Q: What does DFT (r2SCAN) give for In2O8RuSb [#13]?
A: The magnetic moment per formula unit is 0.00 μB.

Task: estimate the DFT (r2SCAN) result for Cu5Co4Se8 [P-4m2].
Answer: magnetic moment per formula unit 2.82 μB

Task: estimate the DFT (LDA) result for Na6PdSn2 intermetallic [#166].
Answer: magnetic moment per formula unit 0.00 μB

Task: estimate the r2SCAN+U result for Pb2WO5 [C2/m].
Answer: magnetic moment per formula unit 0.00 μB